DFT results

InGaI2 (space group R-3m)
functional: r2SCAN+rVV10
electron effective mass for density of states calculations: 0.58 m₀
effective conduction band density of states (300 K): 1.1e+19 cm^-3
gap to the next-higher conduction band: 1.05 eV
hole effective mass: 0.26 m₀
hole density-of-states effective mass: 0.32 m₀
effective density of states in the valence band at room temperature: 4.5e+18 cm^-3

Li2PtH4 (space group I4/mmm)
functional: DFT-r2SCAN
electron effective mass for density of states calculations: 0.62 m₀
effective conduction band density of states (300 K): 1.2e+19 cm^-3
hole effective mass: 1.7 m₀
hole density-of-states effective mass: 6.5 m₀
effective density of states in the valence band at room temperature: 4.2e+20 cm^-3
energy offset between the first and second valence bands: 0.40 eV

Zn2MnV3O8 (space group C2/m)
functional: r2SCAN+U
electron effective mass for density of states calculations: 1.3 m₀
effective conduction band density of states (300 K): 3.6e+19 cm^-3
energy of the next same-spin conduction band above the lowest conduction band: 0.73 eV
spin splitting between the conduction band edges: 0.34 eV
hole effective mass: 2.8 m₀
hole density-of-states effective mass: 4.6 m₀

ZrNb(PO4)3 (space group R3c)
functional: DFT-r2SCAN
electron effective mass for density of states calculations: 8.1 m₀
effective conduction band density of states (300 K): 5.8e+20 cm^-3
gap to the next-higher conduction band: 0.00 eV
hole effective mass: 5.7 m₀
hole density-of-states effective mass: 14 m₀
effective density of states in the valence band at room temperature: 1.3e+21 cm^-3